Computed values

compound & symmetry & system & theory & remark & result \\
\hline
CsIrSe2 & P63/mmc & - & r2SCAN & - & static dielectric constant 11.3 \\
C32H28N10O4S2 & P-1 & - & r2SCAN+rVV10 & - & CBM effective mass 2.30 m_0 \\
InSbSe & Cm & - & r2SCAN+rVV10 & - & second-order elastic constant C11 68.1 GPa; second-order elastic constant C12 21.3 GPa; second-order elastic constant C13 19.5 GPa; second-order elastic constant C22 88.0 GPa; second-order elastic constant C23 25.1 GPa; second-order elastic constant C33 36.5 GPa \\
Ag5Al & P4/mmm & at p = 3 GPa & EAM (force field) & - & lowest q = 0 optical phonon frequency ν_opt (minus sign if imaginary) 57.87 cm⁻¹ \\
BaPdCuGa & R3m & - & PBEsol & - & lowest q = 0 optical phonon frequency ν_opt (minus sign if imaginary) 48.40 cm⁻¹ \\
Ag2In2Te3S & C2 & - & strained cells' levels (r2SCAN, without spin-orbit coupling) & - & valence-band deformation potential 2.3 eV \\
Ti5Al2C3 & R-3m & isolated Si solute atom & r2SCAN & it replaces Al & solution energy at the solubility limit 0.49 eV; ΔV on adding the solute -3.8 Å³ per solute atom \\
a-Se52Sb33Sn15 & - & - & r2SCAN+rVV10 & a learned potential made the glass & dens. 5.51 g/cm^3 \\
CuIn5Se4S4 & P-42m & - & Boltzmann equation in r2SCAN & - & r2SCAN BTE coherent share of κ_lat at 300 K 2.56 %; κL anisotropy (max/min) at 300 K from the r²SCAN phonon BTE 1.28; r2SCAN BTE phonon thermal conductivity κph in the direction of poorest heat conduction at 300 K 3.47 W m⁻¹ K⁻¹; mean phonon Γ/ω at 300 K (r2SCAN BTE) 1.56 %; average lattice thermal conductivity at 300 K from the Boltzmann transport equation with r2SCAN 4.12 W m⁻¹ K⁻¹ \\
Bi6MoO12 & R-3 & S_O (next to 2 Bi), 4.17% S substitution & PBEsol & - & theoretical max. energy gap near EF 1.613 eV; theoretical E_gap (HOMO-LUMO) 1.613 eV \\
La2MgHfO6 & P21/c & - & r2SCAN & - & mean atomic volume 13.2 A^3/atom \\
BaAg2Zn4 & I4/mmm & - & r2SCAN & - & second-order elastic constant C11 112 GPa; second-order elastic constant C12 44.0 GPa; second-order elastic constant C13 28.9 GPa; second-order elastic constant C33 138 GPa; second-order elastic constant C44 18.8 GPa; second-order elastic constant C66 28.8 GPa \\